First-principles data

Within PBE, K4RuIrO6 (space group C2) (remark: another spin order may be lower) is found to have a total spin moment of 1.45 μB/formula unit.
Within r2SCAN, Ti₃ON₃ (space group Cmcm, No. 63) is found to have a total magnetic moment of 0.00 μB per formula unit.
Within MS0, Ru₃Co₂Ni (space group P3m1, No. 156) (remark: another spin order may be lower) is found to have a net moment per formula unit of 4.48 μB.
Bi₂(SO₃)₂(SO₄) (space group C2/c, No. 15) was studied in HSE06, where its net moment equals 0.00 μB per formula unit.
Within PBE, double perovskite Cs2NaScBr6 (space group Fm-3m) is found to have a magnetic moment of 0.00 μB per formula unit.
Within r2SCAN, NbWMoFe (space group Imm2, No. 44) (remark: another spin order may be lower) is found to have a total magnetic moment of 1.72 μB/formula unit.
Ba₂Be₂HfO₆ (space group C222, No. 21) was studied in r2SCAN, where its magnetic moment per formula unit equals 0.00 μB.
Within PBEsol, Co₁₁NiZn₄C₂ (space group I4mm, No. 107) (remark: another spin order may be lower) is found to have a net moment per formula unit of 10.83 μB.
Ca₂Pd₄As₃ (space group I4̄m2, No. 119) was studied in PBEsol, where its net magnetic moment per formula unit equals 0.00 μB.
Within r2SCAN+rVV10, rock-salt YBi (space group Fm-3m) is found to have a magnetic moment of 0.00 μB/formula unit.
Within r2SCAN+U, NbVO₄ (space group P2₁/c, No. 14) is found to have a magnetic moment of 0.00 μB/formula unit.
Cs4Fe2O5 (space group C2/c) was studied in r2SCAN+U, where its net moment per formula unit equals 0.00 μB.
Within HSE06, CrAlO₂Cl₂ (space group Pmm2, No. 25) (remark: other calculations of this phase find no net moment) is found to have a magnetic moment of 3.0 μB/formula unit.
Within PBE, Mg4O(SO4)3 (space group I-43m) is found to have a net moment of 0.00 μB per formula unit.
Within r2SCAN+rVV10, RbNaNi2Ir2AlSi3 (space group P4mm) is found to have a total spin moment of 0.00 μB/formula unit.
L10 FeNi (space group P4/mmm, No. 123) was studied in LDA, where its total spin moment equals 3.20 μB per formula unit.
Within r2SCAN+rVV10, YGeTe₃ (space group C2/m, No. 12) is found to have a net magnetic moment per formula unit of 0.00 μB.
Within r2SCAN, LaMnSiO₅ (space group C2/c, No. 15) is found to have a magnetic moment of 0.00 μB per formula unit.
barium yttrium oxide (space group Pnma, No. 62) was studied in r2SCAN, where its total spin moment equals 0.00 μB/formula unit.
Within r2SCAN, CsFe4As2 (space group R-3m) (remark: the magnetic order is undecided) is found to have a net magnetic moment per formula unit of 11.03 μB.
LiCuTeI₆ (space group R3, No. 146) was studied in r2SCAN+rVV10, where its magnetic moment equals 0.00 μB per formula unit.
Mg4MnSTe4 (space group I-4) was studied in LAK (remark: other calculations of this phase find no net moment), where its magnetic moment equals 5.0 μB per formula unit.
CoPd₃Ni₄ (space group P4/mmm, No. 123) was studied in r2SCAN (remark: another spin order may be lower), where its net magnetic moment equals 6.19 μB per formula unit.
Within SCAN+rVV10, CsRb₂RhO₄ (space group I4̄m2, No. 119) (remark: another spin order may be lower) is found to have a net magnetic moment per formula unit of 2.0 μB.